Computed values

Compound; Symmetry; System; Functional; Result
TcIrSi3; Pbcn; temperature: 300; Boltzmann equation in r2SCAN; "mean fractional phonon linewidth ⟨Γ/ω⟩ at room temperature from r²SCAN 1.7 %; off-diagonal fraction κOD/κL at room temperature (BTE, r2SCAN) 10.00 %"
Pb3BiNiNb3O13; Cc; temperature: 300; Boltzmann equation in r2SCAN; "mean fractional phonon linewidth ⟨Γ/ω⟩ at room temperature from r²SCAN 7.5 %; wave-like tunneling fraction of the lattice thermal conductivity at room temperature calculated with r2SCAN 79 %"